Simulation summary

BaPb3O4 in P-62c | r²SCAN+rVV10 | electron effective mass m*: 0.34 m₀
C10H2F2O2S2 in C2/c, No. 15 | rVV10 (remark: doubtful) | electron effective mass m*: 4.17 m₀